DFT results

According to r2SCAN meta-GGA, Sc3TaN4 (Cmmm) has a cell volume V of 176.3 Å³ and a number of atoms in the cell of 16.
According to HSE06+D3, Pd3NdH4 (P-421m, #113) has a cell volume V of 329.0 Å³ and a number of atoms in the cell of 32.
According to HSE06 hybrid DFT, ordered Hf$_{0.5}$Ti$_{1.5}$IrAl$_8$ (I4mm) has a unit cell volume (44 atoms) of 712.0 Å³ and a volume per atom of 16.18 Å³.
According to DFT-LDA, SnSi$_5$C$_6$ (C222) has a unit cell volume (Z = 2) of 261.8 Å³ and a volume per atom of 10.91 Å³.